First-principles data

orthorhombic Mg2PbSeTe2 (Imm2)
functional: DFT-r2SCAN
unit-cell volume (12 atoms): 424.3 Å³

rhombohedral Hg2TlSbTe4 (R-3m)
functional: r2SCAN+rVV10
unit-cell volume (hexagonal axes): 1641 Å³
number of formula units Z: 6

zinc-blende GaAs (F-43m)
functional: PET-MAD-S 1.6 (machine-learned potential)
unit-cell volume: 182.6 Å³
number of atoms in the cell: 8

tetragonal AlBN2 (P-4m2)
functional: DFT-PBE
unit-cell volume (4 atoms): 32.77 Å³
volume per atom: 8.193 Å³

orthorhombic VCuRb2S4 (F222)
functional: r2SCAN+rVV10
unit-cell volume (Z = 8): 1655 Å³
volume per atom: 25.86 Å³

monoclinic InMoO4 (C2/c)
functional: DFT-r2SCAN
unit-cell volume (24 atoms): 278.1 Å³

Rb2MnCl4F2 (I4/mmm)
functional: r2SCAN+rVV10
unit-cell volume (Z = 2): 425.7 Å³
volume per atom: 23.65 Å³

rhombohedral CdPbSeTe (R3m)
functional: DFT-PBEsol
unit-cell volume (hexagonal axes): 331.0 Å³
number of formula units Z: 3

cubic Ge5C3 (P-43m)
functional: DFT (LDA)
unit-cell volume (Z = 1): 109.7 Å³
volume per atom: 13.71 Å³

A15 Mo3Sn (Pm-3n)
functional: LAK
unit-cell volume: 137.9 Å³
number of formula units Z: 2

ZrSi (Cmmm)
functional: DFT-PBEsol
unit-cell volume: 70.07 Å³
number of atoms in the cell: 4
volume per atom: 17.52 Å³

Na3MoO4Cl (P4/nmm)
functional: r2SCAN+D4
unit-cell volume (18 atoms): 291.8 Å³

rhombohedral Ga2MgAs2Te2S2 (R-3m)
functional: r2SCAN+rVV10
unit-cell volume (hexagonal axes, Z = 3): 678.2 Å³
volume per atom: 25.12 Å³

monoclinic ThAgLiK2O4 (Cm)
functional: DFT-HSE06
unit-cell volume: 305.1 Å³
number of formula units Z: 2
volume per atom: 16.95 Å³

LiLa3Bi5 (P63/mcm)
functional: DFT (LDA)
unit-cell volume: 508.0 Å³
number of formula units Z: 2

V2Ni2Ga2Ge7 (Imm2)
functional: DFT-HSE06
unit-cell volume (Z = 4): 994.2 Å³

tetragonal PtNa2H4 (I4/mmm)
functional: DFT-r2SCAN
unit-cell volume: 179.8 Å³
number of formula units Z: 2

orthorhombic SnInHf4 (Cmmm)
functional: PET-MAD-S 1.6 (machine-learned potential)
unit-cell volume: 261.0 Å³
number of atoms in the cell: 12
volume per atom: 21.75 Å³

monoclinic Al4GaInPd4 (C2/m)
functional: optPBE-vdW
unit-cell volume (20 atoms): 346.7 Å³

orthorhombic SrNa2Cl4 (Cmc2_1)
functional: DFT-r2SCAN
unit-cell volume: 700.3 Å³
number of atoms in the cell: 28
volume per atom: 25.01 Å³

HgSnBi2 (Fm-3m)
functional: DFT-PBEsol
unit-cell volume (16 atoms): 442.3 Å³

monoclinic Mo4S5Te3 (Pm)
functional: PET-MAD-S 1.6+D3(BJ) (machine-learned potential)
unit-cell volume: 247.9 Å³
number of formula units Z: 1

BiTe (P63/mmc)
functional: DFT (LDA)
unit-cell volume: 155.7 Å³
number of atoms in the cell: 4

triclinic Pt7Sr2O18 (P-1)
functional: DFT-r2SCAN
unit-cell volume (Z = 1): 316.4 Å³

cubic ScGd3O (Pm-3m)
functional: DFT-r2SCAN
remark: not the ground state
unit-cell volume: 122.3 Å³
number of formula units Z: 1

orthorhombic V2TiS7 (Pmmn)
functional: r2SCAN+rVV10
unit-cell volume: 366.4 Å³
number of atoms in the cell: 20

tetragonal AlPt5Ge (P4/mmm)
functional: MS-PBEl
unit-cell volume: 107.0 Å³
number of atoms in the cell: 7

monoclinic RuSbAs (P2_1/c)
functional: DFT-r2SCAN
unit-cell volume: 229.3 Å³
number of formula units Z: 4

tetragonal In4Rh6NbTi (I4/mmm)
functional: DFT-r2SCAN
unit-cell volume (24 atoms): 391.2 Å³

hexagonal Ta3InB8 (P6/mmm)
functional: r2SCAN+SOC
unit-cell volume: 126.7 Å³
number of atoms in the cell: 12
volume per atom: 10.56 Å³

tetragonal Sn2Pd2Sr (I4/mmm)
functional: TM
unit-cell volume: 233.1 Å³
number of formula units Z: 2
volume per atom: 23.31 Å³

GaIrV2O8 (C2/m)
functional: r2SCAN+U
unit-cell volume (Z = 2): 284.4 Å³